formula  symmetry  method  C$_V$,m at 50 K [J/(mol K)]  C$_V$,m at 100 K [J/(mol K)]  C$_V$,m at 200 K [J/(mol K)]  C$_V$,m at 298 K [J/(mol K)]  C$_V$,m at 600 K [J/(mol K)]  C$_V$,m at 1000 K [J/(mol K)]
Rb$_6$I$_5$  C2/m  r²SCAN+rVV10  214  257  270  273  274  274
Ca$_3$MoN$_3$  Cmcm  r²SCAN  18.9  67.2  121.8  144.9  165.9  171.5